When the (001) surface plane of LaPdIn5 (P4/mmm) (2 In termination above Pd) is calculated with r²SCAN, the WF is 4.2 eV.
When the (11-20) surface of In2AlN3 (P-3m1) (7.9 Å film) is calculated with r²SCAN, the WF is 4.6 eV.
We ran r²SCAN on the (01-12) surface plane of 3R-La2Ni7 (LaNi2 termination above 2 Ni) and found that its WF is 3.2 eV.
We ran r²SCAN on the (101) surface of CaRu2GeP (I4mm) (ending in Ca over Ru) and found that its WF is 2.8 eV.
We ran r²SCAN on the (101) surface plane of Zr2TaGe2 (P4/mbm) (9.9 Å film) and found that its WF is 3.8 eV.
We ran r²SCAN on the (10-12) surface plane of CeAuGe (P63mc) (Au termination above Ge and 2 Ce) and found that its WF is 3.6 eV.
When the (101) surface of SrPtZn (Pnma) (ending in Sr over SrPt) is calculated with r²SCAN, the WF is 2.4 eV.
When the (100) surface plane of bcc Cr (Cr termination above Cr) is calculated with r²SCAN, the WF is 3.7 eV. Measurements on it find a work function of 4.46 eV (single crystal, (100) face).
When the (101) surface of MgPd5Te (P4/mmm) (ending in Pd over Pd and Pd) is calculated with r²SCAN, the WF is 4.4 eV.
When the (130) surface of Y3CuO (Cmcm) is calculated with r²SCAN, the WF is 3.1 eV.
We ran r²SCAN on the (010) surface plane of Zr2Si3 (Pmmn) and found that its WF is 4.0 eV.
We ran r²SCAN on the (0001) surface of Co6Si2B (P-62m) (ending in half a plane of Co3B over Co3Si2) and found that its WF is 4.3 eV.
When the (20-21) surface of Li2Ag (P6/mmm) is calculated with GGA-PBEsol, the WF is 3.1 eV.
We ran r²SCAN+rVV10 on the (001) surface plane of SbTeSe (C2/m) (Sb termination above Se) and found that its WF is 4.0 eV.
We ran HSE on the (110) surface of Zr2NbBi (P4/mmm) (12.9 Å film) and found that its WF is 4.1 eV.
When the (111) surface plane of TiSi (Cmcm) (Si termination above Ti) is calculated with r²SCAN, the WF is 4.5 eV.